First-principles data

formula; space group; theory; result
monoclinic Ba₂SiSe₂S₂; P2₁/m; DFT-PBEsol; "unit cell volume 385.0 Å³; number of formula units Z 2"
tetragonal Na₂LuAgO₃; P4/mmm; DFT-r2SCAN; cell volume V (7 atoms) 92.89 Å³
rhombohedral AgBiTe₂; R-3m; DFT-r2SCAN; "unit cell volume (hexagonal axes) 355.9 Å³; number of formula units Z 3; volume per atom 29.66 Å³"
rock-salt CaSe; Fm-3m; PBE+D3(BJ); cell volume (Z = 4) 203.1 Å³
orthorhombic NiVO₄; Imma; DFT-r2SCAN; "cell volume V 234.0 Å³; number of atoms in the cell 24"
Ba3AlO3NH2; Fmm2; r²SCAN+rVV10; unit cell volume (Z = 8) 1232 Å³
MoP; P-6m2; AM05; "cell volume V 28.08 Å³; number of formula units Z 1"
monoclinic Ba₂GaSe₃; C2; DFT-r2SCAN; "unit cell volume 849.1 Å³; number of atoms in the cell 24"
orthorhombic Cd₂PbO₄; Pbam; DFT-r2SCAN; "conventional cell volume 189.5 Å³; number of atoms in the cell 14; volume per atom 13.53 Å³"
Mn4NiRhGaSi; Pmm2; DFT-r2SCAN; cell volume V (Z = 1) 102.8 Å³
orthorhombic BaGe₂O₅; Cmce; r²SCAN+rVV10; "unit cell volume 775.0 Å³; number of formula units Z 8; volume per atom 12.11 Å³"
Zn2SeS; P-4m2; DFT-r2SCAN; "unit-cell volume 84.44 Å³; number of formula units Z 1"
KLaF4; P-6m2; DFT-PBEsol; cell volume (6 atoms) 81.64 Å³
hexagonal SnS₂; P-6m2; r²SCAN+D3(BJ); volume of the conventional unit cell (9 atoms) 211.8 Å³
CsScO2; R-3m; HISS; "cell volume V (hexagonal axes) 190.8 Å³; number of atoms in the cell 12"
monoclinic AlBN₂; Cm; DFT (LDA); "cell volume 134.6 Å³; number of formula units Z 4"